Crystal & Symmetry & Functional & Result \\
\hline
cubic perovskite CsCdBr3 & Pm-3m & MACE-MPA-0 (machine-learned potential) & volume of the unit cell (Z = 1) 179.9 Å³ \\
Nb₃P₂ & #62 & r2SCAN+rVV10 & volume of the unit cell 316.4 Å³; number of atoms in the cell 20 \\
SrPd₂P₂ & #123 & DFT-LDA & volume of the unit cell (5 atoms) 84.76 Å³ \\
CuScF₆ & #14 & GGA-PBE & volume of the unit cell 237.6 Å³; number of formula units Z 2; volume per atom 14.85 Å³ \\
ZnCuO₂ & #123 & vdW-DF-C09 & volume of the unit cell 37.89 Å³; number of atoms in the cell 4 \\
SrPb₅Te₆ & #12 & PET-OMat-S (machine-learned potential) & volume of the unit cell (24 atoms) 863.1 Å³ \\
wurtz-kesterite Li₂ZnSnSe₄ & - & SCAN & volume of the unit cell 394.7 Å³; number of formula units Z 2; volume per atom 24.67 Å³ \\
Pb₅SnZnTe₇ & #160 & GGA-PBEsol & volume of the unit cell (hexagonal axes) 1320 Å³; number of atoms in the cell 42; volume per atom 31.43 Å³ \\
Pb₂SnS₂Se & #139 & r2SCAN meta-GGA & volume of the unit cell 322.1 Å³; number of formula units Z 2; volume per atom 26.84 Å³ \\
VCr₂As₃ & #193 & r2SCAN meta-GGA & volume of the unit cell 200.2 Å³; number of atoms in the cell 12 \\
CsRbCu2F6 & I422 & GGA-PBEsol & volume of the unit cell 304.7 Å³; number of atoms in the cell 20 \\
Sr2TaO2S2 & Imm2 & vdW-DF-C09 & volume of the unit cell (Z = 2) 270.2 Å³ \\
LaCrTeO₆ & #163 & r2SCAN+U & volume of the unit cell (Z = 2) 241.6 Å³; volume per atom 13.42 Å³ \\
alpha-BeO & - & r2SCAN meta-GGA & volume of the unit cell (4 atoms) 27.40 Å³ \\
BaCaCu₄In₂ & #25 & HSE06 hybrid DFT & volume of the unit cell 177.7 Å³; number of formula units Z 1 \\
HoNiBi2 & P4/nmm & r2SCAN meta-GGA & volume of the unit cell 189.7 Å³; number of formula units Z 2 \\
Li₄Rh₂CdPb & #160 & GGA-PBE & volume of the unit cell (hexagonal axes, Z = 3) 388.6 Å³ \\
MgGePAs & #24 & GGA-PBEsol & volume of the unit cell (16 atoms) 371.3 Å³ \\
Sc(CN₂)Cl & #65 & r2SCAN meta-GGA & volume of the unit cell 334.0 Å³; number of formula units Z 4 \\
SnPbGe₂ & #115 & GGA-PBEsol & volume of the unit cell 120.1 Å³; number of atoms in the cell 4 \\
NaTlRuF₆ & #149 & r2SCAN meta-GGA & volume of the unit cell (Z = 1) 161.8 Å³; volume per atom 17.98 Å³ \\
AgNb₂Se₄S₂ & #12 & r2SCAN+rVV10 & volume of the unit cell (Z = 2) 390.6 Å³ \\
NaCuCo₂O₄ & #194 & r2SCAN meta-GGA & volume of the unit cell (Z = 2) 152.6 Å³; volume per atom 9.540 Å³ \\
TiSe₃ & #59 & r2SCAN meta-GGA & volume of the unit cell 183.1 Å³; number of atoms in the cell 8 \\